We ran DFT-r2SCAN on the neutral Re vacancy (V_Re) in scheelite-type KReO4 (24-atom cell) and found that its net spin magnetization integrated over the cell is 3 μ_B and its maximum local spin moment is 0.562 μ_B.